crystal  space group  functional  result
calcite-type GaBO3  R-3c  revPBE  unit cell volume (hexagonal axes) 273.0 Å³; number of formula units Z 6
Hf2Ti3Ga4  Cmcm  GGA-PBEsol  unit cell volume (36 atoms) 600.8 Å³; volume per atom 16.69 Å³